1. PtIn10Se10 (Pbam): r²SCAN+rVV10 DOS at the Fermi level 0.025 per eV per atom
2. CaZn2TeO6 (R3): r²SCAN+D3(BJ) frequency of the lowest Γ-point optical mode (negative values denote imaginary frequencies) 95.84 cm^-1, average high-frequency dielectric constant 3.804, polarization-averaged long-wavelength refractive index 1.950, optical anisotropy Δn (n_e − n_o) -0.041
3. LiInSi2O6 (C2/c), at 600 K: DFT (r2SCAN) lattice contribution to the thermal conductivity 4.0 W m-1 K-1, phonon thermal conductivity of the isotopically pure crystal 4.0 W m-1 K-1, lattice thermal conductivity of a polycrystal with 100 nm grains 3.3 W m-1 K-1, thermal diffusivity of the lattice 1.2 mm²/s, volumetric heat capacity at constant volume 3.21 MJ/(m³ K), specific-heat-weighted anharmonic phonon linewidth in percent of frequency 4.3
4. Ba3CrO6 (Cmc21), electrons: r²SCAN + spin-orbit coupling (remark: The undoped crystal's own electrons and holes change the coefficient by 10 μV/K or more up to 10¹⁹ per cm³ at 600 K and up to 10²⁰ at 900 K, and the second set's often at heavier doping and lower temperature too. Those values, of which some even have their sign reversed, hang on the gap, and on giving electrons and holes the same relaxation time. r2SCAN usually makes a gap too narrow. HSE06 gives these bands a gap of 1.86 eV; The electrons are so heavy that they may hop rather than move in bands, which the calculation assumes) Seebeck coefficient S at T = 600 K and doping concentration 1e+18 cm⁻³ -125 μV K⁻¹, Seebeck coefficient S at T = 600 K and doping concentration 1e+19 cm⁻³ -610 μV K⁻¹, Seebeck coefficient S at T = 600 K and doping concentration 1e+20 cm⁻³ -423 μV K⁻¹, Seebeck coefficient S at T = 600 K and doping concentration 1e+21 cm⁻³ -223 μV K⁻¹
5. SrSi(PO4)2 (C2/m): DFT (r2SCAN) K_0 95 GPa
6. LaRuRh2Ga4 (R-3m): DFT (r2SCAN) electric field gradient V_zz at La 3.22 ×10²¹ V/m², η_Q(La) 0.00, La quadrupolar coupling constant C_Q (absolute value) 16.1 MHz, highest nuclear quadrupole resonance frequency of lanthanum 3.44 MHz, electric field gradient V_zz at Ru -3.00 ×10²¹ V/m², η_Q(Ru) 0.00
7. HfSb (P63/mmc): DFT (r2SCAN) DOS at the Fermi level 0.52 per eV per atom
8. Sc4Rh2PtGa (R-3m): DFT (r2SCAN) electronic density of states N(E_F) with SO coupling 0.46 per eV per atom
9. Ta6VW (I4/mmm): DFT (r2SCAN) free-carrier plasma frequency 4.84 eV, root mean square (RMS) electron velocity on the Fermi surface 4.10 ×10⁵ m/s, figure of merit ρ_0λ 9.59 ×10⁻¹⁶ Ω m², lowest free-carrier plasma energy 4.70 eV, largest principal value of ω_p 5.11 eV, best-axis ρλ 9.20 ×10⁻¹⁶ Ω m²
10. Ca4AuAgN2(0 1 0) slab (Amm2), 5.3-Å-thick slab: DFT (r2SCAN) average nearest-neighbor distance 2.423 angstrom, film thickness (nucleus to nucleus) 3.847 angstrom, separation of the closest pair of atoms 2.202 angstrom
11. RuxSc1−xAl (x = 0.733) (Pm-3m), statistically disordered mixed crystal: DFT (r2SCAN) ΔH_mix 5.1 meV atom⁻¹, interaction parameter Ω 0.052 eV per shared site, volumetric mass density 6.43 g cm⁻³, excess volume over the linear Vegard interpolation between end members -0.6 %
12. K4Au2BiSb (Amm2): r²SCAN+rVV10 elastic constant C44 3.7 GPa, elastic constant C55 17.7 GPa, elastic constant C66 6.9 GPa
13. glassy Sn24.2Al6.8Zn2.5Ga2.1O64.3: r²SCAN with HSE06's shift (remark: a learned potential made the glass) refractive index at 633 nm 1.989
14. Y2O3 (Pbcn), under 10 GPa: DFT (PBEsol) frequency of the lowest Γ-point optical mode (negative values denote imaginary frequencies) 90.30 cm^-1, average high-frequency dielectric constant 4.407, polarization-averaged long-wavelength refractive index 2.099 [measured: Y2O3 (Ia-3) at ambient pressure: electronic permittivity 3.7 (from n squared), refractive index 1.92 (mean index)]
15. Bi2O3 (Pbcn), holes: r²SCAN + spin-orbit coupling Seebeck coefficient S at T = 600 K and doping concentration 1e+18 cm⁻³ 718 μV K⁻¹, Seebeck coefficient S at T = 600 K and doping concentration 1e+19 cm⁻³ 520 μV K⁻¹, Seebeck coefficient S at T = 600 K and doping concentration 1e+20 cm⁻³ 322 μV K⁻¹, Seebeck coefficient S at T = 600 K and doping concentration 1e+21 cm⁻³ 134 μV K⁻¹
16. BiScTe3 (R3m): hybrid DFT (HSE06) calculated E_g^dir 1.47 eV
17. ordered Ta0.5Nb0.5Mo3 (P4/mmm), biaxial ε_∥ = +2%, (100) plane: DFT (PBEsol) (remark: without LO-TO splitting) highest-frequency Γ mode without LO–TO splitting 259 cm^-1
18. LaTiTaO6 (Pna21): DFT (r2SCAN) E_coh (SOC) 7.15 eV atom⁻¹
19. ordered TiGe0.75Si0.25 (P21/m), pair of Ge_Si and Si_Ge antisite defects, charge: 0: DFT (r2SCAN) swap energy ΔE_swap for two nearby atoms -0.04 eV
20. Na6CdGe2 (C2/m): DFT (r2SCAN) free-carrier plasma frequency 0.44 eV, root mean square (RMS) electron velocity on the Fermi surface 2.96 ×10⁵ m/s, figure of merit ρ_0λ 911 ×10⁻¹⁶ Ω m², lowest free-carrier plasma energy 0.39 eV, largest principal value of ω_p 0.50 eV, best-axis ρλ 613 ×10⁻¹⁶ Ω m²
21. Cs2Ag2ZrS4 (C222): r²SCAN+rVV10 Zr–S nearest-neighbor distance 2.43 angstrom, Ag–S nearest-neighbor distance 2.58 angstrom, Cs–S nearest-neighbor distance 3.58 angstrom
22. Bi4MnS7 (C2/m): DFT (r2SCAN) m_e* along b 0.15 m₀, electron effective mass along a 0.26 m₀, m_e* (⊥ ab) 1.2 m₀
23. Sm2ThS5 (Pnma), at 300 K: DFT (r2SCAN) frequency at which the normalised accumulated lattice thermal conductivity reaches 50% 36 cm^-1, frequency at which the normalised accumulated lattice thermal conductivity reaches 90% 102 cm^-1
24. AgCu2O4 (P-1): DFT (r2SCAN) K_0 70 GPa